Formula	Symmetry	Theory	Total magnetic moment [μB/formula unit]
CsKFe₂O₄	P222₁, no. 17	r²SCAN	0.00